Simulation summary

DFT-r2SCAN run on rhombohedral Rh8MgLa3 [#160] finished: CIELAB lightness = 81, CIE 1976 a* coordinate = 2, b* coordinate in CIELAB colour space = 6, chroma C* = 6